At the r2SCAN level, As2Ir2La (P4/nmm, tetragonal) shows a mean vibrational wavenumber of the La sublattice of 112 cm⁻¹, a mean vibrational wavenumber of the Ir sublattice of 111 cm⁻¹ and a mean vibrational wavenumber of the As sublattice of 195 cm⁻¹.